DFT results

wurtzite AlSb, Ti dopant on an Al site (Ti_Al) | r²SCAN+rVV10 with HSE06 band edges | zero phonon line (hole capture at charge -1) 0.94 eV | relaxation energy (hole capture at charge -1) 0.06 eV | emission peak if radiative (hole capture at charge -1) 0.87 eV | emission width at 300 K (hole capture at charge -1) 0.13 eV
Zn2TeSe (P-4m2), F on Se's site | r²SCAN+rVV10 with HSE06 band edges | zero phonon line (electron capture at charge 0) 1.08 eV | mean phonon energy (electron capture at charge 0) 10 meV | classical barrier to nonradiative capture (electron capture at charge 0) 0.00 eV
Al4O7Sr (C2/c), Mg dopant on an Al site (Mg_Al), Wyckoff position 8f (0.12, 0.44, 0.77) | r²SCAN with HSE06 band edges | zero phonon line (electron capture at charge 0) 4.28 eV | relaxation energy (electron capture at charge 0) 1.40 eV | mean phonon energy (electron capture at charge 0) 70 meV | lower bound on the Huang Rhys factor (electron capture at charge 0) 20.1 | classical barrier to nonradiative capture (electron capture at charge 0) 1.47 eV | emission peak if radiative (electron capture at charge 0) 2.88 eV
Bi2O13P4 (C2/c), Mg dopant on a Bi site (Mg_Bi) | r²SCAN with HSE06 band edges (remark: further charges may be stable) | zero phonon line (electron capture at charge 0) 4.94 eV | relaxation energy (electron capture at charge 0) 1.46 eV | mean phonon energy (electron capture at charge 0) 73 meV | classical barrier to nonradiative capture (electron capture at charge 0) 2.07 eV | emission peak if radiative (electron capture at charge 0) 3.48 eV | emission width at 300 K (electron capture at charge 0) 0.82 eV
In2Mg2Se5 (P-3m1), Mg monovacancy (V_Mg) | r²SCAN+rVV10 with HSE06 band edges | zero phonon line (electron capture at charge -1) 0.44 eV | relaxation energy (electron capture at charge -1) 0.41 eV | mean phonon energy (electron capture at charge -1) 26 meV | lower bound on the Huang Rhys factor (electron capture at charge -1) 16.0 | classical barrier to nonradiative capture (electron capture at charge -1) 0.00 eV
3R-MoTe2, Re dopant on a Mo site (Re_Mo) | r²SCAN+rVV10 with HSE06 band edges | zero phonon line (hole capture at charge 0) 0.88 eV | relaxation energy (hole capture at charge 0) 0.17 eV | mean phonon energy (hole capture at charge 0) 14 meV | lower bound on the Huang Rhys factor (hole capture at charge 0) 12.1 | classical barrier to nonradiative capture (hole capture at charge 0) 0.72 eV | emission peak if radiative (hole capture at charge 0) 0.71 eV
P2S6Zn (C2/c), antisite S on the Zn sublattice (S_Zn) | r²SCAN with HSE06 band edges (remark: further charges may be stable) | zero phonon line (hole capture at charge -1) 1.84 eV | relaxation energy (hole capture at charge -1) 0.94 eV | emission peak if radiative (hole capture at charge -1) 0.91 eV | emission width at 300 K (hole capture at charge -1) 0.54 eV
BBa2FN2 (Pnma), antisite F on the N sublattice (F_N), on the 4c site with fractional coordinates (0.31, 0.25, 0.74) | r²SCAN with HSE06 band edges | zero phonon line (electron capture at charge +2) 2.58 eV | relaxation energy (electron capture at charge +2) 1.87 eV | mean phonon energy (electron capture at charge +2) 29 meV | lower bound on the Huang Rhys factor (electron capture at charge +2) 65.3
As2Ba3O8 (R-3m), Mo dopant on an As site (Mo_As) | r²SCAN with HSE06 band edges | zero phonon line (hole capture at charge 0) 4.56 eV | relaxation energy (hole capture at charge 0) 1.48 eV | mean phonon energy (hole capture at charge 0) 72 meV | lower bound on the Huang Rhys factor (hole capture at charge 0) 20.6 | emission peak if radiative (hole capture at charge 0) 3.08 eV
ScGa7N8 (Cm), Sc vacancy | r²SCAN with HSE06 band edges | zero phonon line (hole capture at charge -1) 1.85 eV | relaxation energy (hole capture at charge -1) 0.34 eV | mean phonon energy (hole capture at charge -1) 52 meV | lower bound on the Huang Rhys factor (hole capture at charge -1) 6.6 | classical barrier to nonradiative capture (hole capture at charge -1) 1.64 eV | emission peak if radiative (hole capture at charge -1) 1.50 eV
BiCuW2O8 (P-1), Cu on Bi's site | r²SCAN with HSE06 band edges (remark: further charges may be stable) | zero phonon line (electron capture at charge -1) 1.44 eV | relaxation energy (electron capture at charge -1) 0.26 eV | emission peak if radiative (electron capture at charge -1) 1.19 eV | emission width at 300 K (electron capture at charge -1) 0.27 eV
aragonite-type CO3Pb, Li dopant on a Pb site (Li_Pb) | r²SCAN with HSE06 band edges (remark: further charges may be stable) | zero phonon line (electron capture at charge 0) 3.33 eV | relaxation energy (electron capture at charge 0) 1.32 eV | mean phonon energy (electron capture at charge 0) 61 meV | classical barrier to nonradiative capture (electron capture at charge 0) 0.76 eV | emission peak if radiative (electron capture at charge 0) 2.01 eV | emission width at 300 K (electron capture at charge 0) 0.74 eV
MgS3Zn2 (Imm2), S monovacancy (V_S), 4d site at (0, 0.17, 0.26) | r²SCAN with HSE06 band edges | zero phonon line (electron capture at charge +1) 2.09 eV | mean phonon energy (electron capture at charge +1) 16 meV | classical barrier to nonradiative capture (electron capture at charge +1) 0.10 eV
Bi25GaO39 (P1), Ni dopant on a Ga site (Ni_Ga) | r²SCAN with HSE06 band edges | zero phonon line (hole capture at charge -1) 1.92 eV | relaxation energy (hole capture at charge -1) 0.87 eV | mean phonon energy (hole capture at charge -1) 53 meV | lower bound on the Huang Rhys factor (hole capture at charge -1) 16.4 | emission peak if radiative (hole capture at charge -1) 1.06 eV
monoclinic O2Zr (P21/c), S dopant on an O site (S_O), 4e Wyckoff site, (x, y, z) = (0.43, 0.17, 0.66) | r²SCAN with HSE06 band edges (remark: further charges may be stable) | zero phonon line (electron capture at charge +2) 2.91 eV | relaxation energy (electron capture at charge +2) 2.41 eV | mean phonon energy (electron capture at charge +2) 32 meV | lower bound on the Huang Rhys factor (electron capture at charge +2) 76.2 | classical barrier to nonradiative capture (electron capture at charge +2) 0.03 eV
C9H10N4S2 (P-1), H vacancy, site 2i at 0.13 0.06 0.0 | r²SCAN+rVV10 with HSE06 band edges (remark: further charges may be stable) | zero phonon line (hole capture at charge -1) 2.96 eV | relaxation energy (hole capture at charge -1) 0.31 eV | mean phonon energy (hole capture at charge -1) 105 meV | classical barrier to nonradiative capture (hole capture at charge -1) 5.74 eV | emission peak if radiative (hole capture at charge -1) 2.66 eV | emission width at 300 K (hole capture at charge -1) 0.43 eV
BaO2Zn (P3121), interstitial O (O_i) | r²SCAN with HSE06 band edges | zero phonon line (electron capture at charge -1) 2.11 eV | relaxation energy (electron capture at charge -1) 0.67 eV | mean phonon energy (electron capture at charge -1) 49 meV | lower bound on the Huang Rhys factor (electron capture at charge -1) 13.8 | classical barrier to nonradiative capture (electron capture at charge -1) 0.78 eV | emission peak if radiative (electron capture at charge -1) 1.44 eV
chalcopyrite AgGaS2 (I-42d), Ag on Ga's site | DD-RSH-CAM (remark: further charges may be stable) | zero phonon line (hole capture at charge -2) 1.44 eV | relaxation energy (hole capture at charge -2) 0.17 eV | mean phonon energy (hole capture at charge -2) 32 meV | lower bound on the Huang Rhys factor (hole capture at charge -2) 5.4 | classical barrier to nonradiative capture (hole capture at charge -2) 2.33 eV | emission peak if radiative (hole capture at charge -2) 1.27 eV
CdZnSe2 (I-42d), Se on Zn's site | r²SCAN+rVV10 with HSE06 band edges | zero phonon line (electron capture at charge +1) 1.36 eV | relaxation energy (electron capture at charge +1) 0.55 eV | mean phonon energy (electron capture at charge +1) 20 meV | lower bound on the Huang Rhys factor (electron capture at charge +1) 27.6 | classical barrier to nonradiative capture (electron capture at charge +1) 0.30 eV | emission peak if radiative (electron capture at charge +1) 0.81 eV
alpha-PbO2-type O2Sn (Pbcn), Co dopant on a Sn site (Co_Sn) | r²SCAN with HSE06 band edges (remark: further charges may be stable) | zero phonon line (electron capture at charge +1) 1.85 eV | relaxation energy (electron capture at charge +1) 0.56 eV | mean phonon energy (electron capture at charge +1) 64 meV | lower bound on the Huang Rhys factor (electron capture at charge +1) 8.7 | classical barrier to nonradiative capture (electron capture at charge +1) 0.75 eV | emission peak if radiative (electron capture at charge +1) 1.29 eV
AgBS2 (R3c), Si dopant on a B site (Si_B) | r²SCAN with HSE06 band edges | zero phonon line (hole capture at charge 0) 1.55 eV | relaxation energy (hole capture at charge 0) 0.91 eV | mean phonon energy (hole capture at charge 0) 25 meV | lower bound on the Huang Rhys factor (hole capture at charge 0) 36.9 | classical barrier to nonradiative capture (hole capture at charge 0) 0.11 eV | emission peak if radiative (hole capture at charge 0) 0.64 eV
arsenopyrite-type RuSbTe (P21/c), O dopant on a Te site (O_Te) | r²SCAN with HSE06 band edges (remark: further charges may be stable) | zero phonon line (electron capture at charge +1) 0.64 eV | relaxation energy (electron capture at charge +1) 0.20 eV | mean phonon energy (electron capture at charge +1) 42 meV | lower bound on the Huang Rhys factor (electron capture at charge +1) 4.8 | classical barrier to nonradiative capture (electron capture at charge +1) 0.24 eV | emission peak if radiative (electron capture at charge +1) 0.44 eV
GaInS3 (Cmc21), interstitial S (S_i) | r²SCAN+rVV10 with HSE06 band edges | zero phonon line (electron capture at charge +1) 1.76 eV | relaxation energy (electron capture at charge +1) 0.37 eV | mean phonon energy (electron capture at charge +1) 33 meV | lower bound on the Huang Rhys factor (electron capture at charge +1) 11.1 | classical barrier to nonradiative capture (electron capture at charge +1) 1.30 eV | emission peak if radiative (electron capture at charge +1) 1.39 eV
zinc-blende InP (F-43m), Sn on P's site | DD-RSH-CAM (remark: further charges may be stable) | zero phonon line (hole capture at charge -1) 0.77 eV | relaxation energy (hole capture at charge -1) 0.23 eV | mean phonon energy (hole capture at charge -1) 23 meV | lower bound on the Huang Rhys factor (hole capture at charge -1) 9.9 | classical barrier to nonradiative capture (hole capture at charge -1) 0.32 eV | emission peak if radiative (hole capture at charge -1) 0.54 eV